Computed values

## Ni4CaO8 (space group R-3m, rhombohedral), Si incorporated on the O sublattice (site 1 of 2), substituted fraction x = 1/16
r²SCAN results
remark: doubtful: a label or description may not fit the structure that was computed
mean dopant-site bond length (CN = 3): 1.724 Å
relative variation of the volume per atom: -2.325 %